Computed values

La<sub>2</sub>Rh<sub>2</sub>Ga (space group Cmce, orthorhombic) / r²SCAN / unit cell volume (20 atoms) 440.6 Å³ / volume per atom 22.03 Å³
Cs<sub>2</sub>CdPbBr<sub>6</sub> (space group P4/mmm, tetragonal) / LDA / unit cell volume (Z = 1) 351.3 Å³
Ti<sub>3</sub>GaB<sub>4</sub> (space group P-6m2, hexagonal) / GGA-PBE / volume of the conventional unit cell 85.60 Å³ / number of formula units Z 1 / volume per atom 10.70 Å³
O1-nickel dioxide (space group P-3m1, trigonal) / HSE06+D3(BJ) / volume of the conventional unit cell 29.05 Å³ / number of formula units Z 1